{"formula": "Bi6NbO12", "sg": "R-3", "xc": "r2SCAN", "unit cell volume (hexagonal axes) [Å³]": 872.7, "number of formula units Z": 3}
{"formula": "MoCr7 intermetallic", "sg": "I4/mmm", "xc": "PET-OMat-S (machine-learned potential)", "volume of the unit cell (Z = 2) [Å³]": 194.4}